Ag₃AuSSe (I2₁3) was studied in r2SCAN meta-GGA, where its occupation n_4d per Ag atom equals 9.9, its mean energy of the filled silver 4d states measured from the valence band edge equals -3.78 eV, its occupation n_5d per Au atom equals 9.6, its mean energy of the filled gold 5d states measured from the valence band edge equals -3.97 eV, its occupation n_4p per Se atom equals 4.8 and its mean energy of the filled selenium 4p states measured from the valence band edge equals -3.15 eV.
Within r2SCAN meta-GGA, Hg₂K₃O₆Sb (C2/m) is found to have an occupation n_3p per K atom of 5.9, a mean energy of the filled potassium 3p states measured from the valence band edge of -12.73 eV, an occupation n_5d per Hg atom of 9.8, a mean energy of the filled mercury 5d states measured from the valence band edge of -5.71 eV, an occupation n_5s per Sb atom of 0.8 and a mean energy of the filled antimony 5s states measured from the valence band edge of -7.64 eV.
Within r2SCAN meta-GGA, P₂SSc₃ (P3̄m1) is found to have an occupation n_3d per Sc atom of 1.8, an occupied Sc 3d band center relative to the Fermi level of -3.45 eV, an occupation n_3p per P atom of 4.1, an occupied P 3p band center relative to the Fermi level of -3.36 eV, an occupation n_3p per S atom of 4.8 and an occupied S 3p band center relative to the Fermi level of -5.13 eV.
Within r2SCAN meta-GGA, Pt2In14Ga3O8F15 (R-3) is found to have an occupation n_5d per Pt atom of 8.9, a mean energy of the filled platinum 5d states measured from the valence band edge of -2.41 eV, an occupation n_5s per In atom of 1.1, a mean energy of the filled indium 5s states measured from the valence band edge of -3.25 eV, an occupation n_5p per In atom of 0.9 and a mean energy of the filled indium 5p states measured from the valence band edge of -3.10 eV.
Within r2SCAN meta-GGA, Na₂Zn(SeO₄)₂·2H₂O (P1̄) is found to have an occupation n_3d per Zn atom of 10, a mean energy of the filled zinc 3d states measured from the valence band edge of -3.58 eV, an occupation n_1s per H atom of 0.4, a mean energy of the filled hydrogen 1s states measured from the valence band edge of -7.01 eV, an occupation n_4p per Se atom of 1.4 and a mean energy of the filled selenium 4p states measured from the valence band edge of -5.17 eV.
Within r2SCAN+rVV10, CaPb3I8 (R-3m) is found to have an occupation n_6s per Pb atom of 2.0, a mean energy of the filled lead 6s states measured from the valence band edge of -6.87 eV, an occupation n_6p per Pb atom of 1.6, an occupation n_5p per I atom of 5.4 and a mean energy of the filled iodine 5p states measured from the valence band edge of -1.58 eV.
Cl₈Cs₃Ni₂ (C2) was studied in r2SCAN+U+rVV10, where its occupation n_5p per Cs atom equals 6.0, its occupied Cs 5p band center relative to the Fermi level equals -6.43 eV, its occupation n_3d per Ni atom equals 8.1, its occupied Ni 3d band center relative to the Fermi level equals -3.97 eV, its occupation n_3p per Cl atom equals 5.6 and its occupied Cl 3p band center relative to the Fermi level equals -1.79 eV.
Within r2SCAN meta-GGA, AgSi₂Sr₃ (Pnma) is found to have an occupation n_4d per Ag atom of 9.8, an occupied Ag 4d band center relative to the Fermi level of -4.94 eV, an occupation n_3p per Si atom of 4.0 and an occupied Si 3p band center relative to the Fermi level of -1.05 eV.
Within r2SCAN+rVV10, As₂O₆SnTl₂ (P3̄m1) is found to have an occupation n_6s per Tl atom of 1.8, a mean energy of the filled thallium 6s states measured from the valence band edge of -3.51 eV, an occupation n_6p per Tl atom of 0.7, a mean energy of the filled thallium 6p states measured from the valence band edge of -2.77 eV, an occupation n_5s per Sn atom of 0.7 and a mean energy of the filled tin 5s states measured from the valence band edge of -7.40 eV.
RbCrP2O7 (P21/c) was studied in r2SCAN+U, where its occupation n_2p per O atom equals 5.0 and its mean energy of the filled oxygen 2p states measured from the valence band edge equals -3.49 eV.
C₁₄H₁₄O₇Zn (P2₁) was studied in r2SCAN+rVV10, where its occupation n_2p per O atom equals 4.8 and its mean energy of the filled oxygen 2p states measured from the valence band edge equals -4.58 eV.
Within r2SCAN meta-GGA, Sc2PdGe (P21/m) is found to have an occupation n_3d per Sc atom of 1.7, an occupied Sc 3d band center relative to the Fermi level of -2.12 eV, an occupation n_4d per Pd atom of 9.2, an occupied Pd 4d band center relative to the Fermi level of -3.81 eV, an occupation n_4s per Ge atom of 1.5 and an occupied Ge 4s band center relative to the Fermi level of -8.79 eV.
RhPdGa2 (P4/mmm) was studied in r2SCAN meta-GGA, where its occupation n_4d per Rh atom equals 8.4, its occupied Rh 4d band center relative to the Fermi level equals -3.15 eV, its occupation n_4d per Pd atom equals 9.3, its occupied Pd 4d band center relative to the Fermi level equals -3.84 eV, its occupation n_4s per Ga atom equals 1.0 and its occupied Ga 4s band center relative to the Fermi level equals -7.89 eV.
Within r2SCAN meta-GGA, Y5AuSe4 (I4/m) is found to have an occupation n_4d per Y atom of 2.2, an occupation n_5d per Au atom of 9.5, an occupied Au 5d band center relative to the Fermi level of -5.25 eV, an occupation n_4p per Se atom of 4.6 and an occupied Se 4p band center relative to the Fermi level of -4.80 eV.
Within r2SCAN+U, TlNi2IrO6 (R3) is found to have an occupation n_5d per Ir atom of 6.4, an occupied Ir 5d band center relative to the Fermi level of -4.35 eV, an occupation n_2p per O atom of 5.0 and an occupied O 2p band center relative to the Fermi level of -4.15 eV.
K₂SnBr₆ (potassium hexabromostannate) (P4/mnc) was studied in r2SCAN+rVV10, where its occupation n_3p per K atom equals 6.0, its mean energy of the filled potassium 3p states measured from the valence band edge equals -12.10 eV, its occupation n_5s per Sn atom equals 1.2, its mean energy of the filled tin 5s states measured from the valence band edge equals -7.28 eV, its occupation n_5p per Sn atom equals 1.9 and its occupation n_4p per Br atom equals 5.4.
Br₄GaK₂Tl (P2/m) was studied in r2SCAN+rVV10, where its occupation n_3p per K atom equals 6.0, its mean energy of the filled potassium 3p states measured from the valence band edge equals -12.39 eV, its occupation n_6s per Tl atom equals 2.0, its mean energy of the filled thallium 6s states measured from the valence band edge equals -3.33 eV, its occupation n_6p per Tl atom equals 0.8 and its occupation n_4s per Ga atom equals 2.0.
BaGa₆Pd₄ (P6̄m2) was studied in r2SCAN meta-GGA, where its occupation n_4p per Ga atom equals 2.1 and its occupied Ga 4p band center relative to the Fermi level equals -3.47 eV.
Rb3LiTl4Br8 (C2/m) was studied in r2SCAN+rVV10, where its occupation n_4p per Rb atom equals 6.0, its mean energy of the filled rubidium 4p states measured from the valence band edge equals -9.50 eV, its occupation n_6s per Tl atom equals 2.0, its mean energy of the filled thallium 6s states measured from the valence band edge equals -3.49 eV, its occupation n_6p per Tl atom equals 0.8 and its occupation n_4p per Br atom equals 5.6.
Y2Ir5P2 (P4/mmm) was studied in r2SCAN meta-GGA, where its occupation n_4d per Y atom equals 2.2, its occupied Y 4d band center relative to the Fermi level equals -3.25 eV, its occupation n_5d per Ir atom equals 7.9, its occupied Ir 5d band center relative to the Fermi level equals -2.99 eV, its occupation n_3p per P atom equals 3.4 and its occupied P 3p band center relative to the Fermi level equals -5.85 eV.
C₇H₅NO₄ (P1̄) was studied in r2SCAN+rVV10, where its occupation n_2p per C atom equals 2.7, its mean energy of the filled carbon 2p states measured from the valence band edge equals -4.38 eV, its occupation n_1s per H atom equals 0.6, its mean energy of the filled hydrogen 1s states measured from the valence band edge equals -5.49 eV, its occupation n_2p per O atom equals 4.5 and its mean energy of the filled oxygen 2p states measured from the valence band edge equals -3.48 eV.
Within r2SCAN meta-GGA, Ca₃Mg₇Pt₄ (C2/m) is found to have an occupation n_5d per Pt atom of 9.5 and an occupied Pt 5d band center relative to the Fermi level of -3.21 eV.
Cl₂I₂Rb₆Se (C2/m) was studied in r2SCAN+rVV10, where its occupation n_3p per Cl atom equals 5.8 and its mean energy of the filled chlorine 3p states measured from the valence band edge equals -3.16 eV.
Within r2SCAN meta-GGA, BiGe₂La₆ (Immm) is found to have an occupation n_5d per La atom of 2.2, an occupied La 5d band center relative to the Fermi level of -1.39 eV, an occupation n_4f per La atom of 0.1, an occupied La 4f band center relative to the Fermi level of -1.21 eV, an occupation n_4s per Ge atom of 1.3 and an occupied Ge 4s band center relative to the Fermi level of -8.16 eV.
Within r2SCAN meta-GGA, PbTh(PO4)2 (P-1) is found to have an occupation n_5f per Th atom of 0.5, a mean energy of the filled thorium 5f states measured from the valence band edge of -2.78 eV, an occupation n_3p per P atom of 1.0, a mean energy of the filled phosphorus 3p states measured from the valence band edge of -5.28 eV, an occupation n_2p per O atom of 4.9 and a mean energy of the filled oxygen 2p states measured from the valence band edge of -2.99 eV.
Within r2SCAN+rVV10, ZnIn2Te3Se (P1) is found to have an occupation n_3d per Zn atom of 10, a mean energy of the filled zinc 3d states measured from the valence band edge of -6.81 eV, an occupation n_5s per In atom of 1.1, a mean energy of the filled indium 5s states measured from the valence band edge of -5.99 eV, an occupation n_5p per In atom of 1.7 and an occupation n_5s per Te atom of 1.8.
Within r2SCAN meta-GGA, Sc3P2Te (P63/mmc) is found to have an occupation n_5p per Te atom of 4.6 and an occupied Te 5p band center relative to the Fermi level of -3.79 eV.
Nb₂TaTi₆ (Ibam) was studied in r2SCAN meta-GGA, where its occupation n_3d per Ti atom equals 2.9, its occupied Ti 3d band center relative to the Fermi level equals -1.47 eV, its occupation n_5d per Ta atom equals 4.1, its occupied Ta 5d band center relative to the Fermi level equals -1.84 eV, its occupation n_4d per Nb atom equals 4.4 and its occupied Nb 4d band center relative to the Fermi level equals -1.86 eV.
BaMgSn₂Zn (I4̄m2) was studied in r2SCAN meta-GGA, where its occupation n_5p per Ba atom equals 6.0, its occupied Ba 5p band center relative to the Fermi level equals -14.29 eV, its occupation n_3d per Zn atom equals 10, its occupied Zn 3d band center relative to the Fermi level equals -7.72 eV, its occupation n_5s per Sn atom equals 1.6 and its occupied Sn 5s band center relative to the Fermi level equals -7.75 eV.
Within r2SCAN meta-GGA, LaSc₂Zn₃ (P4/mmm) is found to have an occupation n_3d per Zn atom of 9.9 and an occupied Zn 3d band center relative to the Fermi level of -7.21 eV.
Within r2SCAN meta-GGA, BaO₂₄P₆Ti₄ (R3̄) is found to have an occupation n_2p per O atom of 5.0 and a mean energy of the filled oxygen 2p states measured from the valence band edge of -2.71 eV.
Ba2Pt2Sn (C2/c) was studied in r2SCAN meta-GGA, where its occupation n_5p per Ba atom equals 6.0, its occupied Ba 5p band center relative to the Fermi level equals -13.86 eV, its occupation n_5d per Pt atom equals 9.3, its occupied Pt 5d band center relative to the Fermi level equals -3.05 eV, its occupation n_5s per Sn atom equals 1.7 and its occupied Sn 5s band center relative to the Fermi level equals -7.45 eV.